DFT results

r²SCAN+rVV10 run on Cd₂Zn₂PSe₂Br (Pc, monoclinic) finished: unit cell volume (Z = 2) = 408.8 Å³
r2SCAN run on SrIr₂Al₂ (P4/nmm, tetragonal) finished: unit cell volume = 189.6 Å³, number of atoms in the cell = 10, volume per atom = 18.96 Å³